Computed values

| formula | symmetry | theory | remark | result |
|---|---|---|---|---|
| orthorhombic Ca2LaIr | Pnma, #62 | DFT-PBEsol | - | unit cell volume 468.7 Å³; number of atoms in the cell 16; volume per atom 29.29 Å³ |
| LiCl | P63mc | r2SCAN0 | - | unit cell volume 81.00 Å³; number of formula units Z 2 |
| tetragonal MgCdSeS | I4_1md, #109 | DFT-HSE06 | - | unit cell volume (16 atoms) 326.8 Å³ |
| wolframite-type MnMoO4 | P2/c, #13 | MACE-MPA-0 (machine-learned potential) | not the ground state | unit cell volume 145.4 Å³; number of formula units Z 2 |
| hexagonal HfWN2 | P-6m2, #187 | DFT-PBE | - | unit cell volume 44.46 Å³; number of atoms in the cell 4 |
| orthorhombic TiTa2NbO8 | Immm, #71 | optB88-vdW | - | unit cell volume (24 atoms) 280.5 Å³ |
| orthorhombic Ag4Au3Zn | Immm, #71 | DFT-r2SCAN | - | unit cell volume (16 atoms) 273.3 Å³ |
| LuInAl2O6 | P-3m1 | DFT-PBEsol | - | unit cell volume (Z = 1) 110.9 Å³ |
| hexagonal HoPtSn | P-62m, #189 | DFT-r2SCAN | - | unit cell volume (Z = 3) 191.7 Å³; volume per atom 21.30 Å³ |
| orthorhombic KBa3O2 | Cmcm, #63 | DFT-r2SCAN | - | unit cell volume 1103 Å³; number of atoms in the cell 24 |
| MgCu2-type SrAl2 | Fd-3m | MACE-MPA-0 (machine-learned potential) | - | unit cell volume (24 atoms) 566.1 Å³ |
| monoclinic BiSbSe3 | Cc, #9 | DFT-PBE | - | unit cell volume 609.7 Å³; number of formula units Z 4 |
| Mg2SnSiN4 | I-4 | PET-OMAD-S (machine-learned potential) | - | unit cell volume 196.0 Å³; number of formula units Z 2 |
| C28H28CuN2O8 | P-1 | r2SCAN+rVV10 | - | unit cell volume 615.7 Å³; number of atoms in the cell 67; volume per atom 9.190 Å³ |
| monoclinic Sn2S5 | C2/m, #12 | DFT-HSE06 | - | unit cell volume (Z = 2) 394.5 Å³ |
| orthorhombic MgCdSeTe | I2_12_12_1, #24 | DFT-r2SCAN | - | unit cell volume (16 atoms) 493.0 Å³; volume per atom 30.81 Å³ |
| rock-salt PbTe | Fm-3m | MACE-MPA-0 (machine-learned potential) | - | unit cell volume 283.0 Å³; number of formula units Z 4 |
| cubic Sr3Tl13 | Im-3m, #229 | DFT-PBEsol | - | unit cell volume (Z = 2) 925.4 Å³ |
| SrCo4Si2 | P4/nmm | DFT-r2SCAN | - | unit cell volume (14 atoms) 222.0 Å³ |
| tetragonal SnCdSeTe | P4mm, #99 | SevenNet-l3i5 (machine-learned potential) | - | unit cell volume 115.5 Å³; number of formula units Z 1; volume per atom 28.88 Å³ |
| monoclinic Ag2CdCl4 | C2/m, #12 | DFT-PBEsol | - | unit cell volume (Z = 2) 330.6 Å³ |
| BPF6 | Pmmn | r2SCAN+rVV10 | - | unit cell volume 220.5 Å³; number of atoms in the cell 16 |
| cubic perovskite SrTaO3 | Pm-3m | MACE-MPA-0 (machine-learned potential) | - | unit cell volume (5 atoms) 66.98 Å³ |
| BaSi | Cmcm | DFT-PBE | - | unit cell volume (8 atoms) 252.6 Å³ |
| orthorhombic Hf2MoPtSi2 | Pmc2_1, #26 | r2SCAN+SOC | - | unit cell volume 195.7 Å³; number of atoms in the cell 12 |
| rhombohedral CuAlSiO4 | R-3, #148 | r2SCAN+U | - | unit cell volume (hexagonal axes, Z = 18) 1513 Å³ |
| tetragonal Mg5Au4Ge | P4/mmm, #123 | DFT-r2SCAN | - | unit cell volume 178.0 Å³; number of atoms in the cell 10; volume per atom 17.80 Å³ |
| CoSbO3 | P21/c | r2SCAN+U+rVV10 | - | unit cell volume (Z = 8) 490.4 Å³ |
| Cd3PbSn2Se4Te2 | C2 | DFT-PBEsol | doubtful: it relaxed to a cell whose proportions differ from the given one's by over 8% | unit cell volume 629.8 Å³; number of atoms in the cell 24; volume per atom 26.24 Å³ |
| 1T-TiS2 | - | optB86b-vdW | - | unit cell volume 56.49 Å³; number of atoms in the cell 3 |
| tetragonal CsK3Ag4F12 | P422, #89 | DFT (LDA) | - | unit cell volume 309.4 Å³; number of atoms in the cell 20 |
| rhombohedral LiBiSe2 | R-3m, #166 | vdW-DF-cx | - | unit cell volume (hexagonal axes) 289.3 Å³; number of atoms in the cell 12 |